Simulation summary

DFT-r2SCAN run on intermetallic Zr12AgZn3 (P4/mmm) finished: unit cell volume (16 atoms) = 330.6 Å³
DFT-r2SCAN run on WRuN (tungsten ruthenium nitride) (P4/nmm) finished: unit cell volume = 69.00 Å³, number of atoms in the cell = 6, volume per atom = 11.50 Å³
MACE-MPA-0 (machine-learned potential) run on SrSc2ZrO6 (strontium scandium zirconium oxide) (P21/c) finished: unit cell volume (20 atoms) = 303.4 Å³
MACE-MPA-0 (machine-learned potential) run on intermetallic HfTa (C2/m) finished: unit cell volume = 242.0 Å³, number of formula units Z = 6